Calculated properties

r²SCANh run on rhombohedral DyFO finished: cell volume (hexagonal axes) = 233.1 Å³, number of atoms in the cell = 18, volume per atom = 12.95 Å³
AM05 run on ThGa2 (space group I41/amd) finished: cell volume = 258.2 Å³, number of atoms in the cell = 12
MACE-MPA-0 (machine-learned potential) run on CsNa2O6RbTi2 (space group Amm2, no. 38) finished: volume of the conventional unit cell = 385.4 Å³, number of atoms in the cell = 24
GGA-PBE run on HgY (space group Pm-3m, no. 221) finished: unit cell volume (Z = 1) = 51.76 Å³, volume per atom = 25.88 Å³
r²SCAN run on Fe2MnSe3 (space group I-4m2, no. 119) finished: unit cell volume = 280.2 Å³, number of atoms in the cell = 12
r²SCAN run on CTeY3 (space group Cmcm, no. 63) finished: unit cell volume = 470.4 Å³, number of formula units Z = 4
r²SCAN run on CsLiSn2 (space group R-3m, no. 166) finished: cell volume (hexagonal axes) = 425.3 Å³, number of formula units Z = 3
r²SCAN run on GeSb2Sc5 (space group Pnma, no. 62) finished: unit-cell volume = 713.6 Å³, number of formula units Z = 4